With r²SCAN+rVV10, we obtain for AgSn2Te4 (R-3m) a field gradient Vzz (Ag) of 1.06 ×10²¹ V/m², a field gradient's asymmetry (Ag) of 0.00, a field gradient Vzz (Sn) of -0.29 ×10²¹ V/m² and a field gradient's asymmetry (Sn) of 0.00.
Calculations on monoclinic Bi2In4S9(001) with a cubic CdTe(110) overlayer with r²SCAN+rVV10 with HSE06 band edges yield a valence offset (film less substrate) of 1.05 eV.
Calculations on La4Zn2N (C2/m) with DFT-r2SCAN (remark: metallic, and in good metals electrons carry most of the heat) yield a bulk over shear modulus of 2.64, a longitudinal sound speed of 3.34 km/s, a transverse sound speed of 1.67 km/s, a mean sound speed of 1.88 km/s, a Debye temperature of 188 K and a minimum lattice thermal conductivity of 0.42 W/(m K).
With r²SCAN+DMFT at 600 K with a fixed double counting, we obtain for YTi4Mn2 (I4/mmm) (double counting: fixed, bands: r2scan, kelvin: 600) a magnetic ions' share of the states at the poorer edge of the gap by DMFT, taken as 0 if there is no gap or a wide band sets it of 0.00 %.
With DFT-r2SCAN, we obtain for Ti4GaAl5 (P4/m) (remark: metallic, and in good metals electrons carry most of the heat) a bulk over shear modulus of 1.38, a longitudinal sound speed of 7.51 km/s, a transverse sound speed of 4.55 km/s, a mean sound speed of 5.03 km/s, a Debye temperature of 598 K and a minimum lattice thermal conductivity of 1.5 W/(m K).
With DFT-r2SCAN, we obtain for neutral Va_{O} in HfV11O18 (P1) (O-rich) a formation energy of 5.82 eV.
Calculations on cubic SrO(100)/cubic CsPbCl3(100) with r²SCAN+rVV10 yield a work of separation of 0.561 J/m², a shortest distance across of 2.24 Å and an interface dipole of -1.04 eV.
Calculations on YScSn2 (Pmc2_1) with DFT-r2SCAN yield an absorption of a small sphere in water (400 to 700 nm) of 13 μm²/μm³ and an absorption of a small sphere in water (700 to 1350 nm) of 6.9 μm²/μm³.